DFT results

When AgGa6Sn (P-1) is calculated with r²SCAN, the unscreened Drude plasma frequency ħω_p is 8.50 eV, the lowest principal unscreened plasma frequency is 7.49 eV, the ħω of the lowest plasmon is 12.95 eV, the Q_LSP (−ε′/ε″) at 633 nm is 0.92, the solar-weighted absorptance of an optically thick sample is 16 % and the daylight transmittance of a 10 nm film is 10 %.

We ran r²SCAN on Pt3AlB (R-3c) and found that its unscreened Drude plasma frequency ħω_p is 5.09 eV, its lowest principal unscreened plasma frequency is 4.83 eV, its ħω of the lowest plasmon is 16.52 eV, its solar-weighted absorptance of an optically thick sample is 49 %, its daylight transmittance of a 10 nm film is 21 % and its spectral extent of optical hyperbolicity is 0.00 eV.

When Mg2Pd5In (Pbam) is calculated with r²SCAN, the unscreened Drude plasma frequency ħω_p is 4.64 eV, the lowest principal unscreened plasma frequency is 4.49 eV, the Q_LSP (−ε′/ε″) at 633 nm is 0.59, the solar-weighted absorptance of an optically thick sample is 35 %, the daylight transmittance of a 10 nm film is 25 % and the spectral extent of optical hyperbolicity is 0.00 eV.

When SmAgAs2 (Pnma) is calculated with r²SCAN, the unscreened Drude plasma frequency ħω_p is 2.36 eV, the lowest principal unscreened plasma frequency is 0.76 eV, the ħω of the lowest plasmon is 14.94 eV, the solar-weighted absorptance of an optically thick sample is 53 %, the daylight transmittance of a 10 nm film is 23 % and the spectral extent of optical hyperbolicity is 0.02 eV.